Calculated properties

At the PBEsol+SOC level, TaRu4CN4 (space group P3m1, No. 156) (on the lattice of TaMo4CN4) shows a density of states within about 0.2 eV of the Fermi energy of 0.791 states/eV per atom.
At the r2SCAN+rVV10 level, the copper silver tin antimonide Cu2Ag2SnSb (space group P4mm, No. 99) shows a density of states within about 0.2 eV of the Fermi energy of 0.289 states/eV per atom.
At the r2SCAN level, the zirconium nitride Zr2N (space group Pnnm, No. 58) shows a density of states within about 0.2 eV of the Fermi energy of 0.443 states/eV per atom.
According to MS0, dhcp Co has a density of states within about 0.2 eV of the Fermi energy of 0.440 states/eV per atom, a mean Fermi velocity ⟨v_F⟩ of 5.321 10⁵ m/s, a spin polarisation in the vicinity of the Fermi level of -29.17 % and a maximum local spin moment of 1.924 μ_B. When Co (phase not stated) is measured, the ordered moment is 1.71 μB (for Co, net of 3d and 4s parts, neutron diffraction).
At the SOGGA level, Pb2ZnSnTe4 (space group P4/mmm) (at 1 GPa) shows a density of states within about 0.2 eV of the Fermi energy of 0.222 states/eV per atom.
According to r2SCAN, intermetallic Ti3MoRh(001) (space group Cmcm, No. 63) (8.8 Å film) has a density of states within about 0.2 eV of the Fermi energy of 0.852 states/eV per atom.
According to TASK, the iridium silicide IrSi (space group P21/c, No. 14) has a density of states within about 0.2 eV of the Fermi energy of 0.080 states/eV per atom.
According to AM05, the tin arsenide SnAs (space group P63/mmc, No. 194) has a density of states within about 0.2 eV of the Fermi energy of 0.273 states/eV per atom.
At the r2SCAN level, the barium iridium oxide Ba2IrO4 (space group I4/mmm, No. 139) shows a density of states within about 0.2 eV of the Fermi energy of 0.504 states/eV per atom.
According to OFR2, the lead magnesium oxide Pb3MgO (space group Pm-3m, No. 221) (remark: doubtful) has a density of states within about 0.2 eV of the Fermi energy of 0.396 states/eV per atom.
According to r2SCAN+D4, intermetallic AuCuIn4(101) (space group P4/mmm, No. 123) (14.8 Å film) has a density of states within about 0.2 eV of the Fermi energy of 0.379 states/eV per atom.
At the PBEsol level, intermetallic ZrAlGa2 (space group P4/mmm, No. 123) shows a density of states within about 0.2 eV of the Fermi energy of 0.448 states/eV per atom, a mean Fermi velocity ⟨v_F⟩ of 7.112 10⁵ m/s, a Hill-averaged shear modulus G_H of 45.54 GPa, a Young's modulus (Voigt–Reuss–Hill average) of 119.5 GPa, a C11 of 143.3 GPa and a C12 of 85.31 GPa.
According to LAK, intermetallic NiAuAg3In (space group P-6m2, No. 187) (on the lattice of NiAuCu3In) has a density of states within about 0.2 eV of the Fermi energy of 0.292 states/eV per atom.
According to r2SCAN, Ta4GeSiN2 (space group P-6m2, No. 187) has a density of states within about 0.2 eV of the Fermi energy of 0.392 states/eV per atom.
According to r2SCAN+rVV10, BaPbAsCl (space group Pmm2, No. 25) has a density of states within about 0.2 eV of the Fermi energy of 0.206 states/eV per atom.
At the r2SCAN level, the titanium silicide Ti3Si (space group Pmmn, No. 59) shows a density of states within about 0.2 eV of the Fermi energy of 0.683 states/eV per atom.
According to TM, AgSnGe2Te4 (space group P2/m, No. 10) (+1.5% uniaxial strain along [010]) has a density of states within about 0.2 eV of the Fermi energy of 0.462 states/eV per atom.
At the HSE06 level, TiV2SiC4 (space group P3m1) (on the lattice of TiMo2SiC4) shows a density of states within about 0.2 eV of the Fermi energy of 0.290 states/eV per atom.
At the optB86b-vdW level, the strontium palladium silicide SrPdSi (space group P63/mmc, No. 194) shows a density of states within about 0.2 eV of the Fermi energy of 0.946 states/eV per atom.
At the HSE06 level, Al5P3NSb (space group R3m, No. 160) shows a density of states within about 0.2 eV of the Fermi energy of 0.071 states/eV per atom.
According to r2SCAN+SOC, intermetallic LuPd (space group Cmcm, No. 63) (on the lattice of YPd) has a density of states within about 0.2 eV of the Fermi energy of 0.610 states/eV per atom and a mean Fermi velocity ⟨v_F⟩ of 5.413 10⁵ m/s.
At the LDA level, the titanium iron silicide TiFe2Si3 (space group Cmmm, No. 65) shows a density of states within about 0.2 eV of the Fermi energy of 0.631 states/eV per atom, a Hill-averaged shear modulus G_H of 87.21 GPa, a Young's modulus (Voigt–Reuss–Hill average) of 225.2 GPa, a Poisson's ratio (Hill) of 0.291, a longitudinal wave velocity of the polycrystalline aggregate of 7.664 km s⁻¹ and a transverse wave speed c_T in a polycrystalline solid of 4.160 km s⁻¹.
According to HSE06, intermetallic Cu5In (space group C2/m, No. 12) has a density of states within about 0.2 eV of the Fermi energy of 0.240 states/eV per atom.
According to PBEsol, L12 TiIr3 (space group Pm-3m) (+1% biaxial strain in the (001) plane) has a density of states within about 0.2 eV of the Fermi energy of 0.671 states/eV per atom, a mean Fermi velocity ⟨v_F⟩ of 4.879 10⁵ m/s, a strain energy of 3.903 meV/atom and an avg. in-plane stress (+ = tension) of 4.537 GPa.